Calculated properties

Formula, Space group, System, Functional, Density of electronic states g(E) within roughly 0.4 eV on either side of the Fermi level [states/eV per atom]
TaW3S5Se3, P1, "As substituting for Se (site 3 of 3), 1 in 6", rVV10, 0.445
Y₄PtAl₃, "Pmm2, no. 25", -, OFR2, 0.832